Crystal, Symmetry, Case, Theory, E(-/0) - E_VBM [eV], E_CBM - E(-/0) [eV]
tetragonal AgIn₃P₂Te₂, P-4m2, substitutional carbon on the phosphorus site, r²SCAN+rVV10 with HSE06 band edges, 0.05, 0.68